In experiments on Co2TiSn (Fm-3m), the saturation moment per atom is 0.482 μB (L2_1).
Task: estimate the vdW-DF3-opt2 result for Heusler Co2TiSn (Fm-3m, cubic).
Answer: net magnetization 0.50 μB/atom

Task: estimate the r2SCAN+rVV10 result for PdSiSe3 (C2/m).
Answer: net magnetization 0.00 μB/atom

Q: What does r2SCAN give for Hf3AlC2 MAX phase?
A: The net magnetization is 0.00 μB/atom.

Q: What does r2SCAN give for Sr2Pt3 (Cmce)?
A: The net magnetization is 0.00 μB/atom.

Q: What does r2SCAN+U give for FrMoF6 (Immm, orthorhombic)?
A: The net magnetization is 0.12 μB/atom.

Q: What does r2SCAN give for Pt4Sn5 (P63/mmc)?
A: The net magnetization is 0.00 μB/atom.

Task: estimate the r2SCAN+rVV10 result for K2BaNp2S7 (I4/mmm).
Answer: net magnetization 0.00 μB/atom

Q: What does r2SCAN give for V2Ni8B (Immm, orthorhombic)?
A: The net magnetization is 0.03 μB/atom.

Q: What does HSE06 give for BaBiPdNbO6 (R3, rhombohedral)?
A: The net magnetization is 0.00 μB/atom.

Q: What does HSE06 give for GdNbO4 (C2/c)?
A: The net magnetization is 1.17 μB/atom.

Task: estimate the r2SCAN+U result for MoO2Te (P-1, triclinic).
Answer: net magnetization 0.00 μB/atom

Q: What does r2SCAN give for beta-brass (CuZn) (Pm-3m, cubic)?
A: The net magnetization is 0.00 μB/atom.